Simulation summary

| Formula | Symmetry | Functional | Mean Sb-site bond distance (CN = 2) [Å] |
|---|---|---|---|
| monoclinic La2AgSb2O | C2/m | PBEsol | 2.789 |